Calculated properties

## FePtNi2 [F-43m]
PBEsol results
remark: doubtful
cell volume V (16 atoms): 186.3 Å³
volume per atom: 11.64 Å³